KCd(NO2)3 (space group R3), electrons | HSE06 + SOC (remark: The electrons are so heavy that they may hop rather than move in bands, which the calculation assumes) | Seebeck coefficient (1e+18 cm⁻³ doping, 300 K) -824 μV/K | Seebeck coefficient (1e+19 cm⁻³ doping, 300 K) -625 μV/K | Seebeck coefficient (1e+20 cm⁻³ doping, 300 K) -426 μV/K | Seebeck coefficient (1e+21 cm⁻³ doping, 300 K) -225 μV/K